{"compound": "cubic ordered Rb0.5K0.5Cl", "space_group": "Fm-3m", "method": "r²SCAN", "mass density [g/cm3]": 2.83, "energy relative to competing phases [meV per atom]": 43, "atomization energy per atom [eV atom⁻¹]": 3.24, "measured": "Rb0.5K0.5Cl (alloy, rock salt, Fm-3m): density 2.434 g/cm³ (300 K, X-ray density)"}
{"compound": "tetragonal Zr2Ag2Tl", "space_group": "I4/mmm", "method": "r2SCAN, for the best-conducting or the mean polarisation", "remark": "above a zero of ε1 at 1.89 eV that is too damped to count", "energy of the lowest-lying plasmon mode for the most conducting or the mean polarization [eV]": 11.59}
{"compound": "Mg2CdZnO4", "space_group": "P3m1", "system": "(11-20) surface, 8.2 Å film", "method": "PBE+D3(BJ)", "surface ionization energy [eV]": 5.5}
{"compound": "hexagonal TlPbBi", "space_group": "P6_3mc", "method": "r2SCAN+rVV10", "E_form [eV atom⁻¹]": 0.1}
{"compound": "rhombohedral BiCdO3", "space_group": "R3", "method": "a switching path", "ideal switching field [MV/cm]": 24.5}
{"compound": "AgAl3", "space_group": "Pm-3m", "system": "on the lattice of CuAl3", "method": "r²SCAN", "N(E) within ~0.2 eV of EF [states/eV per atom]": 0.325}
{"compound": "Zr3Ti2Si3", "space_group": "P63/mcm", "method": "r²SCAN", "mass density [g/cm3]": 5.38, "atomization energy per atom [eV atom⁻¹]": 5.95, "Fermi-level density of states [per eV per atom]": 0.43}
{"compound": "trigonal LaGaTeO6", "space_group": "P312", "method": "r2SCANh", "calculated min. direct gap [eV]": 5.20, "calculated E_gap with SO coupling [eV]": 5.06, "mass density [g/cm3]": 6.01, "energy relative to competing phases [meV per atom]": -32}